Calculated properties

Within r²SCAN, La₆Rh₂Sn [C2/m] is found to have a resistivity times mean free path along worst axis of 24.8 ×10⁻¹⁶ Ω m².
Within r²SCAN, Co₄Rh₅ [I4/mmm] is found to have a resistivity times mean free path along worst axis of 8.70 ×10⁻¹⁶ Ω m² and a spin polarisation of current of 19 %.
Within r²SCAN, Y₃Au₄Al₇ [C2/m] is found to have a resistivity times mean free path along worst axis of 44.4 ×10⁻¹⁶ Ω m².
Within r²SCAN, Zr2Pd5Pt5 [C2/m] is found to have a resistivity times mean free path along worst axis of 19.4 ×10⁻¹⁶ Ω m².
Sn₈Sb₄Te₃ [C2/m] was studied in r2SCAN+rVV10, where its resistivity times mean free path along worst axis equals 29.3 ×10⁻¹⁶ Ω m².
Zr₂TaRh₃ [Immm] was studied in r²SCAN, where its resistivity times mean free path along worst axis equals 48.9 ×10⁻¹⁶ Ω m².
La₂PtCuSi₄ [Amm2] was studied in r²SCAN, where its resistivity times mean free path along worst axis equals 31.4 ×10⁻¹⁶ Ω m².
Within r²SCAN, Sr₂CaPt₂ [Immm] is found to have a resistivity times mean free path along worst axis of 39.0 ×10⁻¹⁶ Ω m².
Within r²SCAN, ScMg₂Pd₅ [I4/mmm] is found to have a resistivity times mean free path along worst axis of 17.8 ×10⁻¹⁶ Ω m².
Within r²SCAN, Mg5In6Bi [Immm] is found to have a resistivity times mean free path along worst axis of 14.4 ×10⁻¹⁶ Ω m².
Within r²SCAN, ScRuAs [Ima2] is found to have a resistivity times mean free path along worst axis of 131 ×10⁻¹⁶ Ω m².
Ba₄Ag₂N [P2₁/m] was studied in r²SCAN, where its resistivity times mean free path along worst axis equals 100 ×10⁻¹⁶ Ω m² and its spin polarisation of current equals -28 %.
Within r2SCAN+rVV10, LaBiSb [Cmcm] is found to have a resistivity times mean free path along worst axis of 46.6 ×10⁻¹⁶ Ω m².
Within r²SCAN, Tb₂Re₃Si₅ [P4/mnc] is found to have a resistivity times mean free path along worst axis of 79.0 ×10⁻¹⁶ Ω m².
ZrAgZn [P6₃/mmc] was studied in r²SCAN, where its resistivity times mean free path along worst axis equals 35.2 ×10⁻¹⁶ Ω m².
LaPdZn₂In [Imm2] was studied in r²SCAN, where its resistivity times mean free path along worst axis equals 16.2 ×10⁻¹⁶ Ω m².